First-principles data

crystal & symmetry & system & functional & remark & result \\
\hline
Sn$_4$Ca$_5$ & Pnma, orthorhombic & - & r2SCAN & - & shortest Sn–Sn bond length 2.86 angstrom; distance between the nearest calcium and tin atoms 3.17 angstrom \\
Al$_2$In$_3$As$_2$Sb$_3$ & Cm, monoclinic & under biaxial strain of +2% in the (001) plane, other dimensions fixed & HSE06 & - & calculated minimum direct band gap 0.612 eV; strain-induced change in total energy 9.632 meV per atom; mean in-plane stress (negative in compression) 2.341 GPa \\
orthorhombic ZnSrBaP2 & Cmc21 & - & HSE06 & - & calculated bandgap 1.3 eV \\
GaRbC$_2$O$_6$ & R$\bar{3}$, rhombohedral & - & DD-r2SCANH & - & calculated bandgap 8.5 eV \\
Se in place of Si at the interface of C54-TiSi2(010) on Si(001) & - & 1.35×10¹⁴ per cm² & HSE06 & an idealized interface; the same calculation in r2SCAN failed its lab check & dopant-induced shift of the electron Schottky barrier -0.02 eV \\
Pt$_2$Ni$_5$ & C2/c, monoclinic & - & r2SCAN + SOC & - & net spin magnetization 0.64 T \\
bixbyite yttria & - & yttrium vacancy neighboring silicon incorporated on the yttrium sublattice & PBE0 & the host may rearrange around Si_Y–v_Y(+1) & binding energy E$_b$ for Si$_\text{Y}^{+}$ + V$_\text{Y}^{0}$ -> (Si$_\text{Y}$–V$_\text{Y}$)$^{+}$ (positive if bound) 1.37 eV \\
Y$_2$GeSi & P2$_1$/m, monoclinic & - & r2SCAN & - & elastic modulus c$_{11}$ 191 GPa; elastic modulus c$_{12}$ 28.0 GPa; elastic modulus c$_{13}$ 45.9 GPa; elastic modulus c$_{22}$ 173 GPa; elastic modulus c$_{23}$ 61.8 GPa; elastic modulus c$_{33}$ 166 GPa \\